Calculated properties

| formula | space group | case | functional | result |
|---|---|---|---|---|
| Zr2Ni2Zn3 | C2/m | - | r²SCAN | imaginary part of the interband dielectric function at 0.5 eV 78; imaginary part of the interband dielectric function at 0.75 eV 57; imaginary part of the interband dielectric function at 1 eV 44; imaginary part of the interband dielectric function at 1.25 eV 37; imaginary part of the interband dielectric function at 1.5 eV 31; imaginary part of the interband dielectric function at 2 eV 19 |
| alpha-Al2O3 | R-3c | C_O-Zr_Al complex | HSE | (2+/3+) CTL above the VBM 2.44 eV; (2+/3+) CTL below the CBM 5.66 eV; (+/2+) CTL above the VBM 2.48 eV; (+/2+) CTL below the CBM 5.62 eV; (0/+) CTL above the VBM 2.94 eV; (0/+) CTL below the CBM 5.16 eV |